Simulation summary

Li2ScMgSnSb (space group P3m1) | Boltzmann equation in r²SCAN (remark: without scattering by electrons; metallic, and in good metals electrons carry most of the heat; the lattice part leaves out scattering by electrons, so may be too high) | max-to-min anisotropy ratio of the phonon thermal conductivity at 300 K from r²SCAN BTE calculations 1.03 | lattice thermal conductivity along the least conductive direction at 300 K (BTE, r2SCAN) 2.05 W m⁻¹ K⁻¹ | directionally averaged lattice thermal conductivity κL at 300 K from the r2SCAN phonon BTE 2.10 W m⁻¹ K⁻¹ | average lattice thermal conductivity at 300 K for a grain size of 50 nm (r2SCAN) 1.4 W m⁻¹ K⁻¹
Na6HfF12 (space group P-1) | r²SCAN shifted to the HSE06 gap | long-wavelength limit of the optical refractive index n∞ 1.59 | ε_inf 2.54 | 589 nm refractive index 2.45 | long-wavelength Δn 0.534 | birefringence at 589 nm 2.309 | absorption threshold for vertical transitions at α = 1 μm⁻¹ 2.11 eV
Be2SiC2 (space group P6_3mc) | r²SCAN | mass density 2.75 g/cm³ | energy above the lowest-energy combination of other phases 338 meV/atom | cohesive energy 5.45 eV/atom
Ba(OCN)I (space group Pnma) | r²SCAN | first-order pressure coefficient of the electronic gap -13.3 meV/GPa | calculated volumetric deformation potential of the energy gap 0.39 eV | calculated volume deformation potential of the minimum direct band gap 0.37 eV | bulk modulus of elasticity 29.5 GPa
BaLuCuSe3 (space group Cmcm) | r²SCAN | lowest optical-branch frequency at the BZ center (negative for an imaginary mode) 47.74 cm^-1
La4Sn5Si2 (space group P2/m) | r²SCAN | per-atom electron population of the occupied Sn(5p) states 2.6 | Sn 5p-band center vs. EF (occupied states) -2.55 eV | per-atom electron population of the occupied Si(3p) states 2.8 | Si 3p-band center vs. EF (occupied states) -3.18 eV
glassy Sr-doped Al2O3 (22 cation % Sr) | r²SCAN with HSE06's shift (remark: a learned potential made the glass) | calculated Tauc band gap 5.322 eV | n (λ = 633 nm) 1.678
Nb3Se2 (space group R-3m) | GGA-PBEsol | calculated electronic band gap 0.0 eV
SrCaAu4 (space group Immm) | r²SCAN | Sr 4d projected DOS at the Fermi level (states/eV per Sr atom) 0.30 | Ca 3d projected DOS at the Fermi level (states/eV per Ca atom) 0.24 | Au 5d projected DOS at the Fermi level (states/eV per Au atom) 0.044
WRuP (space group Pnma) | r²SCAN | lightness (L*) 79 | CIELAB a* -4 | CIE 1976 b* coordinate 3 | CIELAB chroma C* 5
Ba2ZnSbO6 (space group R-3m) | r²SCAN | per-atom electron population of the occupied Sb(5p) states 1.1 | occupied Sb 5p band center relative to the valence band maximum -4.00 eV | per-atom electron population of the occupied O(2p) states 5.2 | occupied O 2p band center relative to the valence band maximum -1.81 eV
LaGeAsO6 (space group P312) | r²SCAN | atomic volume 12 Å^3/atom